{"formula": "Si0.90625Sn0.09375/Si0.5625Ge0.4375 on Si0.75Ge0.25(001)", "xc": "HSE06+SOC", "conduction band offset (Si0.5625Ge0.4375 relative to Si0.90625Sn0.09375) [eV]": 0.181, "valence band offset (Si0.90625Sn0.09375 relative to Si0.5625Ge0.4375) [eV]": -0.0632, "calculated bandgap of Si0.90625Sn0.09375 [eV]": 0.818, "calculated bandgap of Si0.5625Ge0.4375 [eV]": 0.936}
{"formula": "In0.3125Ga0.6875As0.75Sb0.25/Al0.5Ga0.5As0.4375Sb0.5625 on InP(001)", "xc": "HSE06+SOC", "conduction band offset (Al0.5Ga0.5As0.4375Sb0.5625 relative to In0.3125Ga0.6875As0.75Sb0.25) [eV]": 0.851, "valence band offset (In0.3125Ga0.6875As0.75Sb0.25 relative to Al0.5Ga0.5As0.4375Sb0.5625) [eV]": 0.0421, "calculated bandgap of In0.3125Ga0.6875As0.75Sb0.25 [eV]": 0.495, "calculated bandgap of Al0.5Ga0.5As0.4375Sb0.5625 [eV]": 1.39}
{"formula": "junction between In0.6875Ga0.3125P and In0.3125Ga0.6875As0.1875P0.8125, coherently strained to (001)-oriented GaAs", "xc": "HSE06+SOC", "conduction band offset (In0.3125Ga0.6875As0.1875P0.8125 relative to In0.6875Ga0.3125P) [eV]": 0.180, "valence band offset (In0.6875Ga0.3125P relative to In0.3125Ga0.6875As0.1875P0.8125) [eV]": -0.060, "calculated bandgap of In0.6875Ga0.3125P [eV]": 1.670, "calculated bandgap of In0.3125Ga0.6875As0.1875P0.8125 [eV]": 1.790}
{"formula": "junction between β-Al0.5In0.25Ga1.25O3 and β-Al0.5In0.5GaO3, coherently strained to (−201)-oriented β-Al0.5In0.25Ga1.25O3", "xc": "a dielectric-dependent hybrid+SOC", "conduction band offset (β-Al0.5In0.5GaO3 relative to β-Al0.5In0.25Ga1.25O3) [eV]": -0.135, "calculated bandgap of β-Al0.5In0.25Ga1.25O3 [eV]": 5.127, "calculated bandgap of β-Al0.5In0.5GaO3 [eV]": 4.773}
{"formula": "junction between In0.75Ga0.25As and AlSb, coherently strained to (110)-oriented In0.75Ga0.25As", "xc": "HSE06+SOC", "conduction band offset (AlSb relative to In0.75Ga0.25As) [eV]": 0.948, "valence band offset (In0.75Ga0.25As relative to AlSb) [eV]": -0.403, "calculated bandgap of In0.75Ga0.25As [eV]": 0.421, "calculated bandgap of AlSb [eV]": 0.966}
{"formula": "InAs0.875P0.125/InAs0.25P0.75 on InAs0.25P0.75(001)", "xc": "HSE06+SOC", "conduction band offset (InAs0.25P0.75 relative to InAs0.875P0.125) [eV]": 0.293, "valence band offset (InAs0.875P0.125 relative to InAs0.25P0.75) [eV]": 0.349, "calculated bandgap of InAs0.875P0.125 [eV]": 0.439, "calculated bandgap of InAs0.25P0.75 [eV]": 1.08}
{"formula": "junction between In0.875Ga0.125As and In0.3125Al0.6875As0.75Sb0.25, coherently strained to (001)-oriented GaSb", "xc": "HSE06+SOC", "conduction band offset (In0.3125Al0.6875As0.75Sb0.25 relative to In0.875Ga0.125As) [eV]": 0.902, "valence band offset (In0.875Ga0.125As relative to In0.3125Al0.6875As0.75Sb0.25) [eV]": -0.0164, "calculated bandgap of In0.875Ga0.125As [eV]": 0.218, "calculated bandgap of In0.3125Al0.6875As0.75Sb0.25 [eV]": 1.10}
{"formula": "junction between In0.875Al0.125P and In0.4375Al0.5625As0.8125P0.1875, coherently strained to (001)-oriented GaAs", "xc": "HSE06+SOC", "conduction band offset (In0.4375Al0.5625As0.8125P0.1875 relative to In0.875Al0.125P) [eV]": 0.240, "valence band offset (In0.875Al0.125P relative to In0.4375Al0.5625As0.8125P0.1875) [eV]": -0.165, "calculated bandgap of In0.875Al0.125P [eV]": 1.716, "calculated bandgap of In0.4375Al0.5625As0.8125P0.1875 [eV]": 1.791}
{"formula": "junction between In0.875Al0.125As and AlAs0.1875Sb0.8125, coherently strained to (001)-oriented GaSb", "xc": "HSE06+SOC", "conduction band offset (AlAs0.1875Sb0.8125 relative to In0.875Al0.125As) [eV]": 1.128, "valence band offset (In0.875Al0.125As relative to AlAs0.1875Sb0.8125) [eV]": -0.136, "calculated bandgap of In0.875Al0.125As [eV]": 0.448, "calculated bandgap of AlAs0.1875Sb0.8125 [eV]": 1.441}
{"formula": "junction between Ge0.875Sn0.125 and Ge0.90625Sn0.09375, coherently strained to (001)-oriented Si0.3125Ge0.6875", "xc": "HSE06+SOC", "conduction band offset (Ge0.90625Sn0.09375 relative to Ge0.875Sn0.125) [eV]": 0.0349, "valence band offset (Ge0.875Sn0.125 relative to Ge0.90625Sn0.09375) [eV]": 0.0528, "calculated bandgap of Ge0.90625Sn0.09375 [eV]": 0.419}
{"formula": "junction between Ba0.5Sr0.5ZrO3 and BaSn0.25Ti0.75O3, coherently strained to (001)-oriented PbZr0.5Sn0.5O3", "xc": "a dielectric-dependent hybrid+SOC", "remark": "this method failed a lab check: barrier for electrons", "conduction band offset (BaSn0.25Ti0.75O3 relative to Ba0.5Sr0.5ZrO3) [eV]": -1.599}
{"formula": "junction between Si0.59375Ge0.28125Sn0.125 and Si0.21875Ge0.78125, coherently strained to (001)-oriented Ge", "xc": "HSE06+SOC", "conduction band offset (Si0.21875Ge0.78125 relative to Si0.59375Ge0.28125Sn0.125) [eV]": 0.217, "valence band offset (Si0.59375Ge0.28125Sn0.125 relative to Si0.21875Ge0.78125) [eV]": -0.165, "calculated bandgap of Si0.59375Ge0.28125Sn0.125 [eV]": 0.761, "calculated bandgap of Si0.21875Ge0.78125 [eV]": 0.813}